DFT results

silver metasilicate (Ag2SiO3) (space group P212121) by r²SCAN, harmonic, at constant volume → harmonic heat capacity at 298 K by r2SCAN 112.2 J/(mol K) [experimental value: Ag2SiO3 (amorphous): heat capacity 30.36 cal/(mol K) (298 K)]
AgS2Sc (space group R3m), element: Ag by r²SCAN+rVV10, harmonic, at constant volume → harmonic heat capacity at 298 K by r2SCAN 91.2 J/(mol K)
As2K3Te4 (space group P21/c) by r²SCAN, harmonic, at constant volume → harmonic heat capacity at 298 K by r2SCAN 218.7 J/(mol K)
Cu2Se5Sr2Zr (space group C2/m) by r²SCAN+rVV10, harmonic, at constant volume → harmonic heat capacity at 298 K by r2SCAN 240 J/(mol K)
silver thiogallate (AgGaS2) (space group P3m1) by r²SCAN, harmonic, at constant volume → harmonic heat capacity at 298 K by r2SCAN 92.4 J/(mol K) [experimental value: AgGaS2 (I-42d): heat capacity 97.6 J/(mol K) (292 K)]
Li12Mg3Hf2Zr7N18 (space group C2/m) by r²SCAN, harmonic, at constant volume → harmonic heat capacity at 298 K by r2SCAN 756 J/(mol K)
In2Pt2Sc (space group P63/mmc), element: Sc by r²SCAN, harmonic, at constant volume → harmonic heat capacity at 298 K by r2SCAN 121.0 J/(mol K)
AgNTeTh (space group P4/nmm) by r²SCAN, harmonic, at constant volume → harmonic heat capacity at 298 K by r2SCAN 90.4 J/(mol K)
AsO5Ta (space group Cmc21) by r²SCAN, harmonic, at constant volume → harmonic heat capacity at 298 K by r2SCAN 126.0 J/(mol K)
MgSnO2F2 (space group Pmmm) by r²SCAN, harmonic, at constant volume → harmonic heat capacity at 298 K by r2SCAN 116.4 J/(mol K)
half-Heusler RhSbZr by r²SCAN, harmonic, at constant volume → harmonic heat capacity at 298 K by r2SCAN 70.8 J/(mol K)
N2PrTi (space group Pmmn) by r²SCAN, harmonic, at constant volume → harmonic heat capacity at 298 K by r2SCAN 79.6 J/(mol K)
monocalcium aluminate (CaAl2O4) (space group Cmcm) by r²SCAN, harmonic, at constant volume → harmonic heat capacity at 298 K by r2SCAN 122.5 J/(mol K) [experimental value: CaAl2O4 (P21/c): heat capacity 120.8 J/(mol K) (298.15 K)]
NOTi2 (space group R-3m) by r²SCAN, harmonic, at constant volume → harmonic heat capacity at 298 K by r2SCAN 76.0 J/(mol K)
NiPt7Si4 (space group P-42m) by r²SCAN, harmonic, at constant volume → harmonic heat capacity at 298 K by r2SCAN 272 J/(mol K)
barium superoxide (Ba(O2)2) (space group R-3m) by r²SCAN+rVV10, harmonic, at constant volume → harmonic heat capacity at 298 K by r2SCAN 102.5 J/(mol K)
ZrNbSi (space group I4/mmm) by r²SCAN, harmonic, at constant volume → harmonic heat capacity at 298 K by r2SCAN 67.2 J/(mol K)
tristrontium tungstate (Sr3WO6) (space group P21/c) by r²SCAN, harmonic, at constant volume → harmonic heat capacity at 298 K by r2SCAN 203 J/(mol K)
Sr8PtN4 (space group R-3m) by r²SCAN+rVV10, harmonic, at constant volume → harmonic heat capacity at 298 K by r2SCAN 299 J/(mol K)
ordered InAs0.25P0.75 (space group P-43m) by r²SCAN+rVV10, harmonic, at constant volume → harmonic heat capacity at 298 K by r2SCAN 45.6 J/(mol K)
CuGa2LiTe4 (space group I-4) by r²SCAN+rVV10, harmonic, at constant volume → harmonic heat capacity at 298 K by r2SCAN 188.0 J/(mol K)
ordered Mg0.5Cd0.5Te (space group P-4m2) by r²SCAN+rVV10, harmonic, at constant volume → harmonic heat capacity at 298 K by r2SCAN 47.8 J/(mol K)
Al2O7Sb2Sr (space group R32) by r²SCAN, harmonic, at constant volume → harmonic heat capacity at 298 K by r2SCAN 220 J/(mol K)
Al3BC (space group P63cm) by r²SCAN, harmonic, at constant volume → harmonic heat capacity at 298 K by r2SCAN 85.0 J/(mol K)
Fe3Ni3Pt2 (space group Pmmm) by r²SCAN, harmonic, at constant volume → harmonic heat capacity at 298 K by r2SCAN 186.4 J/(mol K)
Mg2Pd2H (space group Cmce) by r²SCAN, harmonic, at constant volume → harmonic heat capacity at 298 K by r2SCAN 102.5 J/(mol K)
Al8HfIr16Sc7 (space group Fm-3m) by r²SCAN, harmonic, at constant volume → harmonic heat capacity at 298 K by r2SCAN 726 J/(mol K)
S5Y4 (space group I4/m) by r²SCAN+rVV10, harmonic, at constant volume → harmonic heat capacity at 298 K by r2SCAN 205.2 J/(mol K)
rocksalt scandium monosulfide (ScS) (space group Fm-3m) by r²SCAN, harmonic, at constant volume → harmonic heat capacity at 298 K by r2SCAN 44.8 J/(mol K)
BiLiS2 (space group R-3m) by r²SCAN, harmonic, at constant volume → harmonic heat capacity at 298 K by r2SCAN 94.4 J/(mol K)
monazite-type calcium sulphate (CaSO4) by r²SCAN, harmonic, at constant volume → harmonic heat capacity at 298 K by r2SCAN 99.0 J/(mol K) [experimental value: CaSO4 (Cmcm): heat capacity 100 J/(mol K) (298.15 K)]
La4O4S3 (space group Amm2) by r²SCAN, harmonic, at constant volume → harmonic heat capacity at 298 K by r2SCAN 241 J/(mol K)